Simulation summary

According to r²SCAN, Ge2BiSbS5 in Cm has a minimum first-shell coordination distance d_min of Ge of 2.347 Å and a d_max from Ge to its first coordination shell of 3.473 Å.